First-principles data

Y<sub>6</sub>SnP<sub>2</sub>Se<sub>3</sub> in C2/m was studied in r²SCAN, where its mean Bader atomic volume of yttrium equals 16.0 Å³, its mean Bader atomic volume of tin equals 38.5 Å³, its mean Bader atomic volume of phosphorus equals 31.8 Å³ and its mean Bader atomic volume of selenium equals 33.0 Å³.
Within r2SCAN+rVV10, TiNbSe<sub>4</sub> in C2/m is found to have a mean Bader atomic volume of titanium of 9.6 Å³, a mean Bader atomic volume of niobium of 13.3 Å³ and a mean Bader atomic volume of selenium of 27.3 Å³.
Within r²SCAN, SrMg<sub>3</sub>Sn<sub>2</sub> in C2/m is found to have a mean Bader atomic volume of strontium of 22.3 Å³, a mean Bader atomic volume of magnesium of 9.1 Å³ and a mean Bader atomic volume of tin of 56.5 Å³.
Ta<sub>3</sub>Pd<sub>7</sub>Au<sub>2</sub> in I4/mmm was studied in r²SCAN, where its mean Bader atomic volume of tantalum equals 13.1 Å³, its mean Bader atomic volume of palladium equals 15.9 Å³ and its mean Bader atomic volume of gold equals 18.2 Å³.
Pt<sub>9</sub>Al<sub>2</sub>Sn in P4/mmm was studied in r²SCAN, where its mean Bader atomic volume of platinum equals 17.7 Å³, its mean Bader atomic volume of aluminum equals 5.2 Å³ and its mean Bader atomic volume of tin equals 13.5 Å³.
Y<sub>2</sub>NiIn<sub>3</sub> in Pmm2 was studied in r²SCAN, where its mean Bader atomic volume of yttrium equals 17.2 Å³, its mean Bader atomic volume of nickel equals 20.8 Å³ and its mean Bader atomic volume of indium equals 28.2 Å³.
C<sub>34</sub>H<sub>30</sub>N<sub>2</sub>NiO<sub>12</sub> in P-1 was studied in r2SCAN+rVV10, where its mean Bader atomic volume of nitrogen equals 12.3 Å³, its mean Bader atomic volume of hydrogen equals 4.8 Å³, its mean Bader atomic volume of nickel equals 8.9 Å³, its mean Bader atomic volume of carbon equals 10.1 Å³ and its mean Bader atomic volume of oxygen equals 16.6 Å³.
Within r²SCAN, BaCuCrS<sub>3</sub> in P2<sub>1</sub>/m is found to have a mean Bader atomic volume of barium of 25.6 Å³, a mean Bader atomic volume of copper of 11.9 Å³, a mean Bader atomic volume of chromium of 10.1 Å³ and a mean Bader atomic volume of sulfur of 25.2 Å³.
Cu3Au-type NbIr<sub>3</sub> was studied in r²SCAN, where its mean Bader atomic volume of niobium equals 11.0 Å³ and its mean Bader atomic volume of iridium equals 16.1 Å³.
Within r²SCAN, RhAu<sub>2</sub>Zn in P4/mmm is found to have a mean Bader atomic volume of rhodium of 15.9 Å³, a mean Bader atomic volume of gold of 17.6 Å³ and a mean Bader atomic volume of zinc of 11.1 Å³.
Within r²SCAN, La<sub>2</sub>Cu<sub>2</sub>Al in Immm is found to have a mean Bader atomic volume of lanthanum of 24.5 Å³, a mean Bader atomic volume of copper of 21.4 Å³ and a mean Bader atomic volume of aluminum of 20.4 Å³.
Within r2SCAN+rVV10, C18H14F4N2O2 in P-1 is found to have a mean Bader atomic volume of carbon of 9.3 Å³, a mean Bader atomic volume of hydrogen of 5.5 Å³, a mean Bader atomic volume of oxygen of 16.6 Å³, a mean Bader atomic volume of nitrogen of 13.7 Å³ and a mean Bader atomic volume of fluorine of 15.1 Å³.
Within r²SCAN, NiCu<sub>2</sub>Al<sub>3</sub> in Cmmm is found to have a mean Bader atomic volume of nickel of 18.9 Å³, a mean Bader atomic volume of copper of 16.2 Å³ and a mean Bader atomic volume of aluminum of 8.0 Å³.
Within r²SCAN, CoRuAl<sub>2</sub> in P4/mmm is found to have a mean Bader atomic volume of cobalt of 16.4 Å³, a mean Bader atomic volume of ruthenium of 23.2 Å³ and a mean Bader atomic volume of aluminum of 5.1 Å³.
Within r²SCAN, Gd<sub>2</sub>Ni<sub>2</sub>Cu in Immm is found to have a mean Bader atomic volume of gadolinium of 18.3 Å³, a mean Bader atomic volume of nickel of 17.8 Å³ and a mean Bader atomic volume of copper of 17.7 Å³.
Within r²SCAN, YMg3Ga2 in Immm is found to have a mean Bader atomic volume of yttrium of 18.2 Å³, a mean Bader atomic volume of magnesium of 8.8 Å³ and a mean Bader atomic volume of gallium of 42.5 Å³.
YAg<sub>8</sub>In<sub>3</sub> in P3m1 was studied in r²SCAN, where its mean Bader atomic volume of yttrium equals 16.6 Å³, its mean Bader atomic volume of silver equals 19.3 Å³ and its mean Bader atomic volume of indium equals 23.2 Å³.
CeScGe in I4/mmm was studied in r²SCAN, where its mean Bader atomic volume of cerium equals 25.8 Å³, its mean Bader atomic volume of scandium equals 16.1 Å³ and its mean Bader atomic volume of germanium equals 33.5 Å³.
Within r2SCAN+rVV10, K2CaCdSb2 in P-4m2 is found to have a mean Bader atomic volume of potassium of 24.8 Å³, a mean Bader atomic volume of calcium of 15.3 Å³, a mean Bader atomic volume of cadmium of 27.6 Å³ and a mean Bader atomic volume of antimony of 55.8 Å³.
Within r²SCAN, CaMg<sub>2</sub>Au<sub>2</sub>In<sub>2</sub> in R-3m is found to have a mean Bader atomic volume of calcium of 14.9 Å³, a mean Bader atomic volume of magnesium of 7.2 Å³, a mean Bader atomic volume of gold of 37.1 Å³ and a mean Bader atomic volume of indium of 27.6 Å³.
Mn<sub>3</sub>Ni<sub>3</sub>As<sub>2</sub>P in P-62m was studied in r²SCAN, where its mean Bader atomic volume of manganese equals 10.8 Å³, its mean Bader atomic volume of nickel equals 11.4 Å³, its mean Bader atomic volume of arsenic equals 18.1 Å³ and its mean Bader atomic volume of phosphorus equals 15.0 Å³.
Ba<sub>12</sub>MgAu<sub>5</sub> in Immm was studied in r²SCAN, where its mean Bader atomic volume of barium equals 39.9 Å³, its mean Bader atomic volume of magnesium equals 69.3 Å³ and its mean Bader atomic volume of gold equals 44.6 Å³.
TlIF4 in C2/c was studied in r²SCAN, where its mean Bader atomic volume of thallium equals 29.8 Å³, its mean Bader atomic volume of iodine equals 26.9 Å³ and its mean Bader atomic volume of fluorine equals 17.2 Å³.
Within r²SCAN, Ba<sub>2</sub>Pt<sub>4</sub>InSn in P-3m1 is found to have a mean Bader atomic volume of barium of 28.2 Å³, a mean Bader atomic volume of platinum of 26.6 Å³, a mean Bader atomic volume of indium of 21.5 Å³ and a mean Bader atomic volume of tin of 23.2 Å³.
Within r²SCAN, Ta<sub>4</sub>CuP in P4/mcc is found to have a mean Bader atomic volume of tantalum of 15.9 Å³, a mean Bader atomic volume of copper of 14.2 Å³ and a mean Bader atomic volume of phosphorus of 15.7 Å³.
Within r2SCAN+rVV10, C10H10Cl2N2S2Zn in C2/c is found to have a mean Bader atomic volume of nitrogen of 12.9 Å³, a mean Bader atomic volume of hydrogen of 5.4 Å³, a mean Bader atomic volume of zinc of 12.5 Å³, a mean Bader atomic volume of carbon of 10.1 Å³, a mean Bader atomic volume of sulfur of 29.6 Å³ and a mean Bader atomic volume of chlorine of 34.7 Å³.
KSr2Ta3O10 in P4/mmm was studied in r²SCAN, where its mean Bader atomic volume of potassium equals 23.6 Å³, its mean Bader atomic volume of strontium equals 15.7 Å³, its mean Bader atomic volume of tantalum equals 9.3 Å³ and its mean Bader atomic volume of oxygen equals 15.1 Å³.
Zr3V2Ga3 in P63/mcm was studied in r²SCAN, where its mean Bader atomic volume of zirconium equals 17.2 Å³, its mean Bader atomic volume of vanadium equals 13.3 Å³ and its mean Bader atomic volume of gallium equals 21.6 Å³.
Within r²SCAN, Mg2MoRu in P4mm is found to have a mean Bader atomic volume of magnesium of 7.2 Å³, a mean Bader atomic volume of molybdenum of 26.6 Å³ and a mean Bader atomic volume of ruthenium of 27.0 Å³.
Within r²SCAN, HfZrFe2 in P4/mmm is found to have a mean Bader atomic volume of hafnium of 14.4 Å³, a mean Bader atomic volume of zirconium of 13.9 Å³ and a mean Bader atomic volume of iron of 17.4 Å³.
Rb<sub>2</sub>CuMnI<sub>6</sub> in Cm was studied in r2SCAN+U+rVV10, where its mean Bader atomic volume of rubidium equals 30.9 Å³, its mean Bader atomic volume of copper equals 15.6 Å³, its mean Bader atomic volume of manganese equals 13.5 Å³ and its mean Bader atomic volume of iodine equals 47.6 Å³.
Within r²SCAN, SrCuOSe in P6<sub>3</sub>mc is found to have a mean Bader atomic volume of strontium of 18.1 Å³, a mean Bader atomic volume of copper of 14.0 Å³, a mean Bader atomic volume of oxygen of 17.0 Å³ and a mean Bader atomic volume of selenium of 30.1 Å³.